Simulation summary

Mo3S5Se (R3) by TPSS => computed VBM–CBM gap 0.53 eV
Rb2Tb2ZrS6 (C2/m) by HSE (remark: 4f levels left out) => computed smallest direct gap 3.11 eV
O6PtSr2Ti (I4/m, No. 87), (001) surface by r²SCAN (remark: may be polar) => surface energy γ 1.39 J/m²
HgLu2S4 (Fd-3m, No. 227) by HSE => computed VBM–CBM gap 1.22 eV
As3Be2PSn2 (C2, No. 5) by r²SCAN shifted to the HSE06 gap => real part of the refractive index at 589 nm with the electric field 11° off the a axis 3.72, refractive index nb at 589 nm 3.95, refractive index at 15° from [001] at a wavelength of 589 nm 3.98
Cl2FTi (Immm, No. 71) by HSE => largest sphere-integrated Ti moment magnitude 0.68 μB
BaCaO6SeSr (F-43m, No. 216) by r²SCAN => barium 5p occupation number per atom 5.9, normalized first moment of the occupied Ba 5p projected density of states about the VBM -10.39 eV, selenium 4p occupation number per atom 1.3, normalized first moment of the occupied Se 4p projected density of states about the VBM -5.92 eV, oxygen 2p occupation number per atom 5.1, normalized first moment of the occupied O 2p projected density of states about the VBM -2.13 eV
Be15GaP32Sn16 (P-4, No. 81) by r²SCAN => E_f -0.28 eV atom⁻¹
Cd2TeSe (P-4m2) by HSE06 + SOC => carrier concentration n = p in the undoped material at 600 K 2.1e+14 cm^-3, carrier concentration n = p in the undoped material at 900 K 1.6e+16 cm^-3
LaRh2/Si(111) stack by r²SCAN with HSE06 band edges (remark: this method failed its lab check) => barrier height ΦBn 0.62 eV, barrier height ΦBp 0.50 eV
AsCa3Cl3 (Pm-3m, No. 221) by r²SCAN+rVV10 => asymmetry parameter of the electric field gradient at Cl 0.00, magnitude of the Cl quadrupole coupling constant 10.0 MHz, highest pure quadrupole resonance frequency of chlorine 5.01 MHz
AsCeNaO5 (C2/c, No. 15) by r²SCAN shifted to the HSE06 gap => refractive index in the long-wavelength limit 1.80, ε∞ 3.24, 589 nm refractive index 1.84, long-wavelength Δn 0.170, 589 nm birefringence 0.188, Abbe number Vd 28
Fe3GeH (Pm-3m, No. 221), (110) surface by r²SCAN => surface energy γ 1.51 J/m²
ScZr4 (I4/m, No. 87) by r²SCAN => interstitial electron count per f.u. 0.03
AgCu3 (P21/m, No. 11) by r²SCAN => CIELAB lightness L* 86, CIELAB red-green coordinate a* 2, b* 10, CIELAB chroma C* 10
Cs2CrBr2Cl4 (Fmmm) by HSE => largest sphere-integrated Cr moment magnitude 2.68 μB, largest sphere-integrated Br moment magnitude 0.27 μB